Calculated properties

## monoclinic Au2Sb in P21/m
r²SCAN+rVV10 results
cell volume: 260.5 Å³
number of atoms in the cell: 12

## orthorhombic NbTi3C2Si2 in Pmm2
PET-OMAD-S (machine-learned potential) results
cell volume (8 atoms): 107.8 Å³
volume per atom: 13.47 Å³

## Ba5SnMo4O18 in C2
DFT-HSE06 results
cell volume V (Z = 2): 861.8 Å³
volume per atom: 15.39 Å³

## Al4BSb5 in Imm2
DFT-PBEsol results
unit cell volume (20 atoms): 536.0 Å³

## tetragonal ThCu2Sn2 in P4/nmm
DFT-r2SCAN results
unit-cell volume (Z = 2): 207.8 Å³

## rhombohedral YOH in R-3m
DFT-HSE06 results
volume of the unit cell (hexagonal axes): 226.2 Å³
number of formula units Z: 6

## tetragonal Sc2CrInC in P4/mmm
DFT-r2SCAN results
unit cell volume (5 atoms): 84.80 Å³
volume per atom: 16.96 Å³

## orthorhombic Ir5Cu2 in Immm
r²SCAN+D3(BJ) results
unit cell volume (14 atoms): 187.3 Å³
volume per atom: 13.38 Å³

## tetragonal AcSbOSe2 in P4/nmm
r²SCAN+rVV10 results
volume of the conventional unit cell (10 atoms): 250.2 Å³

## RbKS in F-43m
DFT (LDA) results
cell volume V: 400.5 Å³
number of atoms in the cell: 12
volume per atom: 33.38 Å³

## HfZrCu in P4/mmm
DFT-PBEsol results
volume of the conventional unit cell: 110.3 Å³
number of formula units Z: 2
volume per atom: 18.39 Å³

## orthorhombic Pd3Cu13 in Amm2
DFT-r2SCAN results
unit cell volume: 389.4 Å³
number of formula units Z: 2
volume per atom: 12.17 Å³

## Cd2HfZrN4 in P2/m
LDA+U results
cell volume (8 atoms): 98.28 Å³

## tetragonal TiMoAl6 in P4/mmm
PET-MAD-S 1.6 (machine-learned potential) results
conventional cell volume (8 atoms): 121.1 Å³

## hexagonal Ir3PtSn4 in P63/mmc
DFT-r2SCAN results
unit cell volume: 314.4 Å³
number of formula units Z: 2

## triclinic Hf2V7C6 in P1
PET-OMAD-S (machine-learned potential) results
unit cell volume (Z = 1): 163.1 Å³
volume per atom: 10.87 Å³

## trigonal ZrHfCl6 in P-31m
rev-vdW-DF2 results
cell volume V: 205.5 Å³
number of formula units Z: 1

## tetragonal Ta3MnRu2 in P4/mmm
r²SCAN+rVV10 results
volume of the unit cell: 90.46 Å³
number of formula units Z: 1

## trigonal NbVN2 in P3m1
HISS+SOC results
unit cell volume (Z = 1): 45.84 Å³
volume per atom: 11.46 Å³

## tetragonal Nd5AsTe4 in I4/mmm
r²SCAN+rVV10 results
unit cell volume: 616.6 Å³
number of atoms in the cell: 20

## 4H-SiC
DFT (LDA) results
unit cell volume (8 atoms): 81.90 Å³

## orthorhombic KCoIO6 in Ama2
r²SCAN+U results
cell volume V (36 atoms): 519.5 Å³

## cubic CaMg3 in Fm-3m
DFT-r2SCAN results
unit cell volume (16 atoms): 415.5 Å³

## orthorhombic CdTe5 in Pmna
PBE+D3(BJ) results
volume of the unit cell: 374.2 Å³
number of formula units Z: 2

## 2H epsilon-GaSe
r²SCAN+rVV10 results
cell volume: 196.2 Å³
number of formula units Z: 4

## NbNi2TeSe in Pnma
r²SCAN+rVV10 results
unit cell volume (20 atoms): 370.2 Å³

## tetragonal BaSr4Ca in P4/mmm
DFT-r2SCAN results
unit-cell volume (6 atoms): 331.1 Å³
volume per atom: 55.18 Å³

## trigonal Cs2TiF6 in P-3m1
PET-OMat-S (machine-learned potential) results
unit cell volume (Z = 1): 177.8 Å³

## rhombohedral KIO3
DFT-PBEsol results
cell volume (hexagonal axes, Z = 3): 258.0 Å³

## FeI2 in P-3m1
optB86b-vdW results
unit cell volume: 90.24 Å³
number of formula units Z: 1
volume per atom: 30.08 Å³

## LaHg2 in P6/mmm
DFT-r2SCAN results
volume of the conventional unit cell (3 atoms): 79.56 Å³
volume per atom: 26.52 Å³

## orthorhombic BaLaAuTe3 in Cmcm
r²SCAN+rVV10 results
cell volume V: 805.7 Å³
number of atoms in the cell: 24